{"compound": "Ti4ON", "space_group": "I41md", "method": "r²SCAN", "formation energy relative to the convex hull [meV per atom]": 23, "cohesive energy [eV per atom]": 6.09, "D(EF) [per eV per atom]": 0.44, "unrenormalised electronic heat capacity coefficient [mJ/(mol K²)]": 6.24, "calculated density [g/cm³]": 5.01}
{"compound": "BaCaCdSb2", "space_group": "Cmc21", "method": "r²SCAN+rVV10", "molar heat capacity at constant volume at 50 K [J/(mol K)]": 63.5, "molar heat capacity at constant volume at 100 K [J/(mol K)]": 101.0, "molar heat capacity at constant volume at 200 K [J/(mol K)]": 118.0, "molar heat capacity at constant volume at 298 K [J/(mol K)]": 121.5, "molar heat capacity at constant volume at 600 K [J/(mol K)]": 124.0, "molar heat capacity at constant volume at 1000 K [J/(mol K)]": 124.5}
{"compound": "Co4Ni3", "space_group": "P63/m", "method": "PBEsol+DMFT", "linear specific heat coefficient γ [mJ/(mol K²)]": 114.73}
{"compound": "Ni6GaSn", "space_group": "P4/mmm", "method": "r²SCAN", "formation energy relative to the convex hull [meV per atom]": 9, "cohesive energy [eV per atom]": 4.45, "D(EF) [per eV per atom]": 0.42, "unrenormalised electronic heat capacity coefficient [mJ/(mol K²)]": 7.92, "calculated density [g/cm³]": 9.49, "spin-orbit-corrected formation energy per atom [eV per atom]": -0.197}
{"compound": "RhPtGe4", "space_group": "C2/c", "method": "r²SCAN", "formation energy relative to the convex hull [meV per atom]": 99, "cohesive energy [eV per atom]": 4.72, "D(EF) [per eV per atom]": 0.33, "unrenormalised electronic heat capacity coefficient [mJ/(mol K²)]": 4.62, "calculated density [g/cm³]": 9.16, "spin-orbit-corrected formation energy per atom [eV per atom]": -0.272}
{"compound": "Ta3V2W", "space_group": "Cmmm", "method": "r²SCAN", "formation energy relative to the convex hull [meV per atom]": 88, "cohesive energy [eV per atom]": 6.90, "D(EF) [per eV per atom]": 0.87, "unrenormalised electronic heat capacity coefficient [mJ/(mol K²)]": 12.30, "calculated density [g/cm³]": 14.02, "spin-orbit-corrected formation energy per atom [eV per atom]": -0.044}
{"compound": "Y5RhGa2", "space_group": "Pbam", "method": "r²SCAN", "formation energy relative to the convex hull [meV per atom]": 30, "cohesive energy [eV per atom]": 4.59, "D(EF) [per eV per atom]": 0.68, "unrenormalised electronic heat capacity coefficient [mJ/(mol K²)]": 12.72, "calculated density [g/cm³]": 5.65}
{"compound": "Mg5Zn3In3", "space_group": "P1", "method": "r²SCAN", "formation energy relative to the convex hull [meV per atom]": 101, "cohesive energy [eV per atom]": 1.88, "D(EF) [per eV per atom]": 0.34, "unrenormalised electronic heat capacity coefficient [mJ/(mol K²)]": 8.7, "calculated density [g/cm³]": 4.84}